Calculated properties

We ran r2SCAN+rVV10 on the (01-12) facet of NiAgSn₂ (P-3m1) (spin-unpolarized) and found that its surface energy σ is 1.22 J m⁻².